Computed values

Within r2SCAN meta-GGA, orthorhombic AuCu4Zn3 in Pmma, no. 51 is found to have an unscreened free-carrier plasma energy ħω_p of 7.46 eV, a lowest of the three principal unscreened plasma energies of 7.36 eV, a lowest plasmon energy of 11.23 eV, a localized surface plasmon resonance quality factor −ε_1/ε_2 at 633 nm of 2.6, a percentage of solar radiation absorbed by an opaque slab of 18 % and a luminous transmittance T_lum for a 10 nm thin film of 43 %.
chalcopyrite BeCN2 was studied in r²SCAN+rVV10, where its mass density equals 3.35 g/cc, its energy above the convex hull of competing phases equals 112 meV/atom and its cohesive energy (E_coh) equals 5.83 eV per atom.
tetragonal Ge3NbTa4 in I4/mcm, no. 140 was studied in r2SCAN meta-GGA, where its mean imaginary dielectric constant ε₂ due to interband transitions at wavelengths of 800 to 2500 nm equals 40.
Within r2SCAN meta-GGA, orthorhombic Al5Pd6Ti in Immm, no. 71 is found to have an abs. cross section per particle volume (small sphere in water, 400–700 nm) of 25 μm²/μm³ and an abs. cross section per particle volume (small sphere in water, 700–1350 nm) of 4.6 μm²/μm³.